Task: estimate the r²SCAN result for a (101) slab of tetragonal Ag1 La2 O4 [I4/mmm].
Answer: E_surf 0.9 J m⁻²

Q: What does PET-OMat-S (machine-learned potential) give for trigonal Al1 Co1 Ru1 [P3m1]?
A: The V/N is 13 A^3/atom.